Q: What does r2SCAN give for trigonal ScMgCu<sub>2</sub>Ga<sub>2</sub> (P-3m1) (remark: metallic, and in good metals electrons carry most of the heat)?
A: The bulk over shear modulus is 1.64, the longitudinal sound speed is 5.12 km/s, the transverse sound speed is 2.97 km/s, the mean sound speed is 3.29 km/s, the Debye temperature is 389 K and the minimum lattice thermal conductivity is 0.97 W/(m K).

Task: estimate the r2SCAN result for Ti3Cu2Ga4 (C2/m) (remark: metallic, and in good metals electrons carry most of the heat).
Answer: bulk over shear modulus 1.55, longitudinal sound speed 6.00 km/s, transverse sound speed 3.53 km/s, mean sound speed 3.92 km/s, Debye temperature 476 K and minimum lattice thermal conductivity 1.2 W/(m K)

Task: estimate the r2SCAN result for Ta4Nb5Pd (P4/mmm) (remark: metallic, and in good metals electrons carry most of the heat).
Answer: bulk over shear modulus 4.08, longitudinal sound speed 4.56 km/s, transverse sound speed 1.96 km/s, mean sound speed 2.22 km/s, Debye temperature 253 K and minimum lattice thermal conductivity 0.69 W/(m K)

Q: What does r2SCAN give for tetragonal Sc<sub>3</sub>MgCo<sub>2</sub> (P4/mmm) (remark: metallic, and in good metals electrons carry most of the heat)?
A: The bulk over shear modulus is 1.42, the longitudinal sound speed is 5.79 km/s, the transverse sound speed is 3.49 km/s, the mean sound speed is 3.86 km/s, the Debye temperature is 435 K and the minimum lattice thermal conductivity is 1.0 W/(m K).

Q: What does r2SCAN give for Sc2CO (R-3m)?
A: The bulk over shear modulus is 1.36, the longitudinal sound speed is 9.16 km/s, the transverse sound speed is 5.59 km/s, the mean sound speed is 6.17 km/s, the Debye temperature is 803 K and the minimum lattice thermal conductivity is 2.2 W/(m K).

Q: What does r2SCAN give for trigonal K<sub>2</sub>GeF<sub>6</sub> (potassium germanium fluoride) (P-3m1)?
A: The bulk over shear modulus is 2.05, the longitudinal sound speed is 4.01 km/s, the transverse sound speed is 2.18 km/s, the mean sound speed is 2.43 km/s, the Debye temperature is 301 K and the minimum lattice thermal conductivity is 0.80 W/(m K).

Task: estimate the r²SCAN+rVV10 result for elpasolite Cs<sub>2</sub>KScCl<sub>6</sub> (Fm-3m).
Answer: bulk over shear modulus 2.08, longitudinal sound speed 3.56 km/s, transverse sound speed 1.93 km/s, mean sound speed 2.15 km/s, Debye temperature 203 K and minimum lattice thermal conductivity 0.41 W/(m K)

Q: What does r2SCAN give for rhombohedral CaLa<sub>4</sub>Y<sub>2</sub> (R-3m) (remark: metallic, and in good metals electrons carry most of the heat)?
A: The bulk over shear modulus is 1.42, the longitudinal sound speed is 3.17 km/s, the transverse sound speed is 1.91 km/s, the mean sound speed is 2.12 km/s, the Debye temperature is 188 K and the minimum lattice thermal conductivity is 0.35 W/(m K).

Task: estimate the r2SCAN result for MgZnGeO4 (P4122).
Answer: bulk over shear modulus 2.04, longitudinal sound speed 7.51 km/s, transverse sound speed 4.09 km/s, mean sound speed 4.56 km/s, Debye temperature 625 K and minimum lattice thermal conductivity 1.9 W/(m K)

Task: estimate the r²SCAN+rVV10 result for monoclinic C<sub>12</sub>H<sub>15</sub>NO<sub>5</sub> (P2<sub>1</sub>).
Answer: bulk over shear modulus 2.65, longitudinal sound speed 3.79 km/s, transverse sound speed 1.90 km/s, mean sound speed 2.13 km/s, Debye temperature 314 K and minimum lattice thermal conductivity 1.0 W/(m K)

Task: estimate the r2SCAN result for GdMoO4Br (P-1).
Answer: bulk over shear modulus 2.60, longitudinal sound speed 3.98 km/s, transverse sound speed 2.01 km/s, mean sound speed 2.25 km/s, Debye temperature 255 K and minimum lattice thermal conductivity 0.64 W/(m K)

Q: What does r²SCAN+rVV10 give for MnW2Se2S4 (Pc)?
A: The bulk over shear modulus is 1.52, the longitudinal sound speed is 3.69 km/s, the transverse sound speed is 2.19 km/s, the mean sound speed is 2.42 km/s, the Debye temperature is 271 K and the minimum lattice thermal conductivity is 0.64 W/(m K).

Q: What does r²SCAN+rVV10 give for tetragonal Rb<sub>2</sub>Na<sub>2</sub>SeS (P4mm)?
A: The bulk over shear modulus is 1.99, the longitudinal sound speed is 3.60 km/s, the transverse sound speed is 1.97 km/s, the mean sound speed is 2.20 km/s, the Debye temperature is 214 K and the minimum lattice thermal conductivity is 0.45 W/(m K).

Task: estimate the r2SCAN result for monoclinic Pt<sub>5</sub>S<sub>4</sub> (P2<sub>1</sub>/c) (remark: metallic, and in good metals electrons carry most of the heat).
Answer: bulk over shear modulus 2.44, longitudinal sound speed 4.58 km/s, transverse sound speed 2.36 km/s, mean sound speed 2.64 km/s, Debye temperature 307 K and minimum lattice thermal conductivity 0.79 W/(m K)

Task: estimate the r2SCAN result for monoclinic Sr<sub>2</sub>AuRhO<sub>6</sub> (C2/m).
Answer: bulk over shear modulus 3.59, longitudinal sound speed 4.82 km/s, transverse sound speed 2.17 km/s, mean sound speed 2.45 km/s, Debye temperature 304 K and minimum lattice thermal conductivity 0.89 W/(m K)

Task: estimate the r2SCAN result for rhombohedral Ta<sub>7</sub>W (R-3m) (remark: metallic, and in good metals electrons carry most of the heat).
Answer: bulk over shear modulus 3.11, longitudinal sound speed 4.23 km/s, transverse sound speed 2.01 km/s, mean sound speed 2.26 km/s, Debye temperature 258 K and minimum lattice thermal conductivity 0.68 W/(m K)